When TaH6C2O2Br3 (space group P-1, triclinic) is calculated with r2SCAN+rVV10, the hole mass (at 4° from c) is 4.7 m_e, the hole mass (at 6° from a) is 10 m_e and the hole mass (at 3° from the normal to the ac plane) is 48 m_e.
When Rb2TiPoS2 (space group Cmcm, orthorhombic) is calculated with r2SCAN+rVV10, the hole mass (along b) is 0.38 m_e, the hole mass (along c) is 0.96 m_e and the hole mass (along a) is 18 m_e.
We ran r2SCAN+rVV10 on CaCuSbTe3 (space group P21/m, monoclinic) and found that its hole mass (along b) is 0.27 m_e, its hole mass (at 8° from the normal to the ab plane) is 22 m_e and its hole mass (at 8° from a) is 45 m_e.
We ran r²SCAN on Bi2InS4F (space group C2/m) and found that its hole mass (at 16° from c) is 0.85 m_e, its hole mass (along b) is 1.0 m_e and its hole mass (at 16° from the normal to the bc plane) is 4.3 m_e.